When Cd6HfO8 (space group #225) is calculated with r2SCAN, the optical anisotropy Δn (ne − no) is 0.000. We ran LDA on Ba2ZrPdO6 (space group #225) and found that its optical anisotropy Δn (ne − no) is 0.000.